r2SCAN shifted to the HSE06 gap run on monoclinic ordered Na0.5Li0.5SbS2 (No. 5) finished: calculated absorption onset relative to the band gap = 0.37 eV, direct-transition absorption onset at α = 10 × 10⁴ cm⁻¹ = 2.32 eV, direct contribution to the absorption coefficient at 589 nm = 4.8 per μm, ideal solar conversion efficiency of a 0.5 micron thick PV cell without phonon-assisted absorption = 23.2 %
r2SCAN+U run on triclinic Ni9O10 (No. 2) finished: avg. on-site spring constant k of Ni = 239 N/m, avg. on-site spring constant k of O = 184 N/m
r2SCAN+rVV10 run on rhombohedral Sb2SiTe4 (No. 166) finished: bulk modulus B = 34 GPa
GGA-PBEsol run on trigonal potassium hexafluorotechnetate(IV) (No. 164) (remark: doubtful: the average over energy may be far from the value at the Fermi level itself, and can even change the other way) finished: DOS within ~0.2 eV of EF = 1.725 states/eV per atom
r²SCAN run on Cs2PaF7 (C2/c) finished: modulus of rigidity = 13.6 GPa, Young's modulus (Y) = 36.1 GPa, Poisson's ratio (μ) = 0.33, density = 5.67 g cm⁻³, bulk modulus B = 34.9 GPa, universal elastic anisotropy index = 0.64
r²SCAN run on tetragonal AlInZnS4 (No. 82) finished: stiffness matrix element C16 = -0.8 GPa
r²SCAN run on tetragonal GaZn2AuSr (No. 107), neutral Au_Zn defect, periodic cell with 25 atoms finished: average outward displacement of the defect's nearest neighbors = 0.086 Å, largest displacement of a host atom = 0.161 Å
r2SCAN+rVV10 run on monoclinic ULi3Te4 (No. 13) finished: mean Bader atomic volume of lithium = 4.2 Å3, mean Bader atomic volume of uranium = 21.7 Å3, mean Bader atomic volume of tellurium = 45.7 Å3
optB88-vdW run on Heusler Ru2HfSn (Fm-3m) finished: ΔEf = -0.59 eV per atom
LDA run on orthorhombic Li3SbSe2S2 (No. 42) (remark: doubtful) finished: conduction-band effective mass = 0.65 m_e
r2SCAN + SOC run on monoclinic AlAgP2S6 (No. 5), holes in the valence band finished: thermoelectric power (TEP) at 600 K with doping of 1e+18 per cubic centimetre = 682 μV/K, thermoelectric power (TEP) at 600 K with doping of 1e+19 per cubic centimetre = 484 μV/K, thermoelectric power (TEP) at 600 K with doping of 1e+20 per cubic centimetre = 295 μV/K, thermoelectric power (TEP) at 600 K with doping of 1e+21 per cubic centimetre = 131 μV/K
r²SCAN run on tetragonal AuPdTaTi (No. 99) finished: CIE 1976 lightness = 81, a* coordinate in CIELAB color space = -3, CIE 1976 b* coordinate = 8, C* = 9
r2SCAN+rVV10 run on tetragonal TaBa4P4 (No. 137) finished: slope of ln(magnetic moment) vs. ln(volume) = 1.06, bulk modulus B = 43.8 GPa
r²SCAN run on hexagonal GaRh2Ca (No. 194) finished: average QTAIM charge of Ca = 1.36 e, average QTAIM charge of Rh = -0.84 e, average QTAIM charge of Ga = 0.31 e
r²SCAN run on RhPt3Bi4 (P2/m) finished: CIE 1976 lightness = 85, a* coordinate in CIELAB color space = 1, CIE 1976 b* coordinate = 7, C* = 7
r²SCAN run on orthorhombic AuPt6Pd5 (No. 71) finished: average QTAIM charge of Pd = 0.15 e, average QTAIM charge of Pt = -0.12 e, average QTAIM charge of Au = -0.01 e